First-principles data

PET-MAD-S 1.6 (machine-learned potential) run on Cd5S3Te2 [I-4m2, no. 119] (remark: without LO-TO splitting) finished: highest optical phonon frequency at Γ = 264 1/cm
HSE06 run on MgSc2CSb [P4/mmm, no. 123] finished: computed energy band gap = 0.00 eV
r²SCAN+rVV10 run on Y6GaBi2 [P-62m, no. 189] finished: g(E_F) = 0.72 per eV per atom
r²SCAN+rVV10 run on Rb2AuO2 [I4/mmm, no. 139] finished: shear modulus μ = 13.2 GPa, elastic modulus (E) = 34.8 GPa, negative ratio of transverse to axial strain = 0.32, mass density = 5.76 g/cm³, bulk modulus = 31.0 GPa, universal anisotropic index = 1.3
r2SCAN run on Ba5B4O10F2 (10-1) [C2/c, no. 15], Ba-terminated, with O beneath finished: surface energy γ = 0.63 J/m²
HSE06 run on YPd3AuB [P-31m, no. 162] finished: density of electronic states g(E) within roughly 0.4 eV on either side of the Fermi level = 0.307 states/eV per atom
r2SCAN run on RbCuO [I4/mmm, no. 139], at T = 300 K finished: median heat-carrier MFP = 17 nm, median speed of heat-carrying phonons = 1.5 km/s, median phonon lifetime (heat-carrying modes) = 9.6 ps
r²SCAN+rVV10 run on BiInSn2Te5 [Cmc2_1, no. 36] finished: d_NN(In–Te) = 2.75 Å, d_NN(Sn–Te) = 3.01 Å, d_NN(Bi–Te) = 3.05 Å